formula & symmetry & system & theory & cleavage energy [J/m²] \\
\hline
beta-GaS & - & sheet, layer count 2 & PET-OMat-S+D3(BJ) (machine-learned potential) & 0.30 \\
HfZrS4 & C2/m & sheet, 2 layers & PET-OMAD-S+D3(BJ) (machine-learned potential) & 0.71 \\
As & Cmce & sheet, layer count 3 & PBE+D3(BJ) & 0.67 \\
1T-SnSSe & - & sheet, layer count 3 & PBE+D3(BJ) & 0.37 \\
Sb₂SSeTe & R3m & sheet, layer count 2 & r2SCAN+D3(BJ) & 0.34 \\
Mo3SSe5 & Cm & sheet, 2 layers & PBE+D3(BJ) & 0.57 \\
InGaSeTe & R3m & sheet, layer count 2 & PBE+D3(BJ) & 0.33 \\
Sn₂SSe₃ & Pm & sheet, layer count 1 & MACE-MPA-0+D3(BJ) (machine-learned potential) & 0.37 \\
As₂Se₃ & C2/m & sheet, layer count 2 & LDA & 0.36 \\
4H-SnS2 & P63mc & sheet, 1 layer & PBE+D3(BJ) & 0.31 \\
In₂SeS & R3m & sheet, layer count 2 & PBE+D3(BJ) & 0.31 \\
Mo₂SeS₃ & Cm & sheet, layer count 1 & MACE-MPA-0+D3(BJ) (machine-learned potential) & 0.56 \\